Computed values

RuCoLaGe2 (I-4m2, No. 119) was studied in DFT-r2SCAN, where its wavelength at the reflectance minimum equals 410 nm and its reflectivity at the dip equals 37 %.